Computed values

| Formula | Symmetry | Method | Result |
|---|---|---|---|
| Ba3Dy4O9 | R32 | PBE | cell volume (hexagonal axes, Z = 3) 834.2 Å³ |
| dolomite CaMgC2O6 | - | optB88-vdW | cell volume (hexagonal axes, 30 atoms) 327.0 Å³ |